First-principles data

| compound | space group | case | functional | remark | result |
|---|---|---|---|---|---|
| LiTlZrF6 | P312 | +3% biaxial strain in the (0001) plane, other dimensions held | BEEF-vdW | - | E(ε) − E(0) 4.664 meV per atom; average of the two in-plane principal stresses (tension taken as positive) 1.659 GPa |
| La4BiSb2As | P2/m | 121Sb Mössbauer spectrum | r2SCAN+rVV10 | - | average Mössbauer isomer shift (IS) referenced to InSb 1.04 mm/s |
| Fr2HF | #141 | - | r2SCAN+rVV10 | - | ab-plane hole mass 0.57 m_0; effective mass of holes in the c direction 18 m_0 |
| Ba2(BO3)Br | #164 | oxygen-on-bromine antisite defect (OBr) | r2SCAN with HSE06 band edges | - | E(0/1-) - E_VBM 1.38 eV; E_CBM - E(0/1-) 3.50 eV |
| MgCd2Se2S | Cmc21 | Al on Mg's site, in the growth that favours it most | r2SCAN+rVV10 with HSE06 band edges | - | formation energy ΔE_f with the Fermi level at the center of the bandgap -0.69 eV |
| Sr2MnAs2 | #72 | at 300 kelvin | r2SCAN+rVV10 | - | cubic anharmonic force as a percentage of the harmonic force at classical thermal displacements 18; four-phonon percentage of the total scattering rate of heat-carrying phonons 7; percentage of κ_lat carried by phonon coherences 5 |
| Nb14WPd | #65 | - | r2SCAN | metallic, and in good metals electrons carry most of the heat | B/G 3.91; longitudinal speed of sound 5.15 km/s; transverse speed of sound 2.25 km/s; average sound velocity 2.54 km/s; T_Debye 291 K; minimum lattice contribution to the thermal conductivity 0.79 W/m·K |
| TiCuSi2 | I4/mmm | - | r2SCAN | - | volume-normalized absorption cross section of a small nanosphere in water (400–700 nm) 12 μm²/μm³; volume-normalized absorption cross section of a small nanosphere in water (700–1350 nm) 3.9 μm²/μm³ |
| Mg2V3O8 | C2/m | at 300 K | r2SCAN+U | - | cutoff frequency for 50% of the phonon heat transport 84 cm-1; cutoff frequency for 90% of the phonon heat transport 214 cm-1 |
| Mn2In2O7 | #227 | - | r2SCAN+U and HSE06 | - | static ε_r 20.2 |
| Eu3Mg2Cu2P4 | #164 | at the lattice parameters of Ba3Mg2Cu2P4 | MACE-MPA-0 (machine-learned potential) | - | lowest Γ-point phonon frequency excluding acoustic modes (imaginary reported as negative) 33.03 cm-1 |
| TiMnPtGa | #216 | - | HSE06 | - | calculated energy band gap 0.00 eV |
| C10H8Br2CdI2N2 | #14 | - | r2SCAN+rVV10 | - | elastic tensor component C46 6.2 GPa |
| Ca6TaO8 | #225 | - | r2SCAN | the magnetic order is undecided | net magnetic moment μ 0.02 μ_B/atom |
| o-MgB12C2 | - | - | r2SCAN | - | square root of the per-axis mean-square displacement (MSD) of Mg at 0 K 0.058 Å; square root of the per-axis mean-square displacement (MSD) of B at 0 K 0.048 Å; square root of the per-axis mean-square displacement (MSD) of C at 0 K 0.046 Å |
| KAg2FeV2O8 | #147 | - | r2SCAN+U | - | √⟨u_c²⟩ of K at 298 K 0.121 Å; rms vibrational amplitude of potassium in a direction perpendicular to c at 298 K 0.174 Å; √⟨u_c²⟩ of Ag at 298 K 0.131 Å; rms vibrational amplitude of silver in a direction perpendicular to c at 298 K 0.113 Å; √⟨u_c²⟩ of Fe at 298 K 0.103 Å; rms vibrational amplitude of iron in a direction perpendicular to c at 298 K 0.077 Å |
| TaGeAs | #129 | - | r2SCAN | - | free-carrier plasma frequency 2.64 eV; √⟨v_F²⟩ 4.11 ×10⁵ m/s; ρλ 31.8 ×10⁻¹⁶ Ω m²; minimum plasma energy ħω_p 2.14 eV; plasma frequency along the direction where it is highest 2.85 eV; ρλ product along the best axis 26.8 ×10⁻¹⁶ Ω m² |
| Ca2HfSnPN3 | #6 | - | HSE06 | doubtful | calculated minimum direct band gap 0.319 eV |
| Ca3In2As4 | #58 | - | r2SCAN+SOC | The undoped crystal's own electrons and holes change the coefficient by 10 μV/K or more up to 10¹⁸ per cm³ at 900 K, and the second set's often at heavier doping and lower temperature too. Those values hang on the gap, and on giving electrons and holes the same relaxation time. r2SCAN usually makes a gap too narrow. HSE06 gives these bands a gap of 0.82 eV | undoped conductivity σ along lattice vector a divided by scattering time τ at 300 K 4.4e-06 ×10¹⁸ per Ω m s; undoped conductivity σ along lattice vector a divided by scattering time τ at 600 K 0.0049 ×10¹⁸ per Ω m s; undoped conductivity σ along lattice vector a divided by scattering time τ at 900 K 0.063 ×10¹⁸ per Ω m s; intrinsic electrical conductivity in the b direction divided by the relaxation time at 300 K 2.3e-06 ×10¹⁸ per Ω m s; intrinsic electrical conductivity in the b direction divided by the relaxation time at 600 K 0.0028 ×10¹⁸ per Ω m s; intrinsic electrical conductivity in the b direction divided by the relaxation time at 900 K 0.036 ×10¹⁸ per Ω m s |
| β-Mg2P2O7 | C2/m | Cu on Mg's site | HSE06 | - | E(0/1-) - E_VBM 4.09 eV; E_CBM - E(0/1-) 3.40 eV |
| CrFe6Al5 | #65 | - | r2SCAN | - | compression modulus 111 GPa |
| KFeF6 | #148 | - | DD-r2SCANH | doubtful: the result may have an error that comes from the set-up or the analysis | median optical transition energy 9.043 eV |
| xenotime terbium(III) phosphate | - | interstitial oxygen (O(i)) | DD-RSH-CAM | further charges may be stable; 4f levels left out | E(1+/0) - E_VBM 2.34 eV; E_CBM - E(1+/0) 7.66 eV; E(0/2-) - E_VBM 5.49 eV; E_CBM - E(0/2-) 4.51 eV |
| PdAuZn | #8 | - | r2SCAN | - | real part ε_1 of the complex permittivity for 633 nm light -6.7; imaginary permittivity ε″ at 633 nm 15 |
| IO3 | P-1 | - | r2SCAN+rVV10 | - | compression modulus 49 GPa |
| Ca2HfSe4 | Pbam | - | HSE06 | - | calculated lowest direct bandgap 1.75 eV; calculated band gap including spin-orbit coupling 1.67 eV; calculated smallest direct gap including spin–orbit coupling (SOC) 1.67 eV |
| Na2CdGeF8 | #65 | - | r2SCAN | - | ⟨q_Bader⟩(Na) 0.91 e; ⟨q_Bader⟩(Cd) 1.50 e; ⟨q_Bader⟩(Ge) 2.80 e; ⟨q_Bader⟩(F) -0.77 e |
| RhPt3Ge2 | Pmc21 | - | r2SCAN | - | N(E_F) 0.25 per eV per atom |
| CuIn3P2Te2 | P-4m2 | Cu vacancy | DD-RSH-CAM | - | E(0/1-) - E_VBM 0.04 eV; E_CBM - E(0/1-) 0.93 eV |
| HfCu6Si2 | #123 | - | r2SCAN | - | L* (CIELAB colour) 75; redness (a*) 6; colour coordinate b* -1; CIELAB chroma C* 6 |
| HgRu2P | #63 | - | PBEsol | - | volume per atom 15.2 Å³/atom |
| Cs3Ru2As3 | #11 | - | r2SCAN+rVV10 | - | mean atoms-in-molecules (AIM) basin volume for Cs 35.0 Å³; mean atoms-in-molecules (AIM) basin volume for Ru 19.6 Å³; mean atoms-in-molecules (AIM) basin volume for As 29.3 Å³ |